Compound  Symmetry  Method  Remark  Result
TeSe2  #4  r²SCAN+D3(BJ)  -  volume of the unit cell 187.0 Å³; number of formula units Z 2
BeGeN2  #33  r2SCAN meta-GGA  -  volume of the unit cell (Z = 4) 147.0 Å³
delta-Al3Ni2  #164  GGA-PBEsol  -  volume of the unit cell 67.43 Å³; number of formula units Z 1
LiSrN  P42/mmc  r2SCAN meta-GGA  -  volume of the unit cell (6 atoms) 107.9 Å³
Zr4C  #221  PET-OMAD-S (machine-learned potential)  -  volume of the unit cell (Z = 1) 95.35 Å³; volume per atom 19.07 Å³
TaFeIr6  #51  PET-OMat-S (machine-learned potential)  not the ground state  volume of the unit cell (16 atoms) 233.8 Å³
Ca2GdAs2  R-3m  r2SCAN meta-GGA  -  volume of the unit cell (hexagonal axes) 482.8 Å³; number of formula units Z 3
In2PSb  Pmn21  PET-OMat-S+D3(BJ) (machine-learned potential)  -  volume of the unit cell 239.4 Å³; number of formula units Z 2
InB4N5  #160  PET-MAD-S 1.6 (machine-learned potential)  -  volume of the unit cell (hexagonal axes, Z = 3) 223.7 Å³; volume per atom 7.458 Å³
LaPmBr5  #11  r²SCAN+rVV10  -  volume of the unit cell 432.5 Å³; number of atoms in the cell 14
NaCu2ZrCl8  #2  r²SCAN+rVV10  -  volume of the unit cell 285.8 Å³; number of atoms in the cell 12; volume per atom 23.82 Å³
ordered InAs0.5P0.5  #8  GGA-PBEsol  -  volume of the unit cell 427.8 Å³; number of atoms in the cell 16; volume per atom 26.74 Å³
AlV3O9  P-6c2  r²SCAN+U  -  volume of the unit cell 427.4 Å³; number of formula units Z 2
KCNTe  #57  vdW-DF  -  volume of the unit cell (16 atoms) 449.2 Å³
Mg2In6N  #225  PET-MAD-S 1.6 (machine-learned potential)  -  volume of the unit cell 818.4 Å³; number of atoms in the cell 36
SrUO4  #65  r2SCAN meta-GGA  -  volume of the unit cell (12 atoms) 196.6 Å³
cubic double perovskite Ba2ZnWO6  -  r²SCAN+rVV10  -  volume of the unit cell (40 atoms) 531.9 Å³
Y8ScAl7O24  P-1  r²SCAN0  -  volume of the unit cell 411.6 Å³; number of atoms in the cell 40; volume per atom 10.29 Å³
Ba3SrGe2Se8  #6  GGA-PBEsol  -  volume of the unit cell 412.3 Å³; number of formula units Z 1
MnFe2Sn3  #65  r2SCAN meta-GGA  -  volume of the unit cell 224.4 Å³; number of atoms in the cell 12
fluorite-type CoSi2  Fm-3m  GFN1-xTB (tight binding)  -  volume of the unit cell (Z = 4) 164.2 Å³; volume per atom 13.68 Å³
L12-ordered CoPt3  -  r2SCAN meta-GGA  -  volume of the unit cell (4 atoms) 57.96 Å³
K3Li2Ti2F11  #12  r²SCAN+U  -  volume of the unit cell 920.2 Å³; number of atoms in the cell 72
rutile VO2  -  GGA-PBE  -  volume of the unit cell 59.85 Å³; number of formula units Z 2; volume per atom 9.974 Å³
Hf2MnIn  #123  PET-OMat-S (machine-learned potential)  -  volume of the unit cell (Z = 1) 75.60 Å³; volume per atom 18.90 Å³
NiTeSe  #31  GGA-PBEsol  -  volume of the unit cell 117.0 Å³; number of formula units Z 2; volume per atom 19.49 Å³
MnCo6As4  P-6m2  r2SCAN meta-GGA  -  volume of the unit cell (11 atoms) 139.0 Å³; volume per atom 12.64 Å³
Mn2CoSn  F-43m  TM  -  volume of the unit cell 222.0 Å³; number of atoms in the cell 16; volume per atom 13.87 Å³
NbPt  #10  DFT-LDA  -  volume of the unit cell (6 atoms) 93.76 Å³
NaAg3Cl3Br  #123  r²SCAN+D3(BJ)-ATM  -  volume of the unit cell (8 atoms) 175.1 Å³
Dy4NiTl  #216  r2SCAN meta-GGA  -  volume of the unit cell (96 atoms) 2463 Å³; volume per atom 25.66 Å³
Ca3Mg6SbP2As3  #157  PET-OMAD-S+D3(BJ) (machine-learned potential)  -  volume of the unit cell 330.7 Å³; number of formula units Z 1